- CoPtNi4 [P2/m]: r2SCAN unit cell volume 69.02 Å³, number of formula units Z 1
- Sr2MgAlN3 [P41]: r2SCAN unit cell volume (Z = 4) 417.5 Å³
- NbCo2Al [P4/mmm]: r2SCAN unit cell volume (4 atoms) 50.21 Å³
- Fe5Co4Pt [P4/mmm]: PBEsol unit cell volume 114.4 Å³, number of atoms in the cell 10
- Sc4AsTeSeS [P2/m]: PBEsol unit cell volume 161.6 Å³, number of atoms in the cell 8
- WMoRu5Ir [Amm2]: r2SCAN unit cell volume 226.1 Å³, number of atoms in the cell 16
- EuPtAlGa2 [Imm2]: PBEsol unit cell volume (Z = 2) 191.9 Å³
- Ti3RhPt2 [P4/mmm]: HSE06 unit cell volume 89.86 Å³, number of formula units Z 1
- La4Sc3AlO12 [P21/c]: r2SCAN unit cell volume (Z = 2) 510.4 Å³, volume per atom 12.76 Å³
- rhombohedral BaTiO3 [R3m]: rigid-ion Morse (force field) (remark: doubtful) unit cell volume (hexagonal axes, 15 atoms) 192.3 Å³
- Ba5Al6 [P-6m2]: r2SCAN unit cell volume (Z = 1) 359.5 Å³
- antifluorite Rb2S [Fm-3m]: LDA unit cell volume 427.4 Å³, number of atoms in the cell 12
- Y6Co2Ag [Immm]: r2SCAN unit cell volume 901.1 Å³, number of atoms in the cell 36
- CoPdGeSi [P21]: PBEsol unit cell volume (Z = 2) 103.9 Å³, volume per atom 12.99 Å³
- Hg2GeSiSb4 [I-4]: HSE06 unit cell volume 492.1 Å³, number of formula units Z 2, volume per atom 30.76 Å³
- BeZnTe2 [R3m]: PET-OMAD-S (machine-learned potential) unit cell volume (hexagonal axes, Z = 3) 300.4 Å³
- LaZnNiGe2 [I-4m2]: PET-OMat-S (machine-learned potential) unit cell volume (Z = 2) 184.5 Å³
- Sr2FeAuS4 [P-1]: r2SCAN unit cell volume (Z = 2) 435.0 Å³
- Ti12N [P-31m]: r2SCAN unit cell volume 211.5 Å³, number of atoms in the cell 13
- CsS3 [P-1]: r2SCAN unit cell volume (Z = 4) 510.6 Å³
- CsLiZnSe2 [I-4m2]: PBEsol unit cell volume 249.1 Å³, number of formula units Z 2
- MgCd2Hg2Se5 [R3m]: AM05 unit cell volume (hexagonal axes, 30 atoms) 853.2 Å³
- Pb2Hg2Se3Te [R3m]: SOGGA unit cell volume (hexagonal axes) 822.4 Å³, number of formula units Z 3
- TiNbRu3Ga [Amm2]: r2SCAN unit cell volume (Z = 2) 174.7 Å³